crystal	symmetry	system	functional	result
hexagonal ScInS2	P63/mmc	under biaxial strain of +0.5% in the (10-10) plane	HSE	calculated Eg (direct) 2.186 eV; harmonic mean of the directional hole effective masses 0.295 m₀; energy relative to the unstrained structure 0.397 meV/atom; mean in-plane stress σ∥ (positive = tensile) 0.558 GPa
orthorhombic P2O3	Fdd2	-	HSE	calculated Eg (direct) 5.417 eV
reidite (ZrSiO4)	-	under biaxial strain of +1.6% in the (001) plane	GLLB-SC	calculated Eg (direct) 7.430 eV
monoclinic Zn4S2SeTe	Pm	under biaxial strain of -1.6% in the (001) plane	evGW0@r2SCAN	calculated Eg (direct) 2.022 eV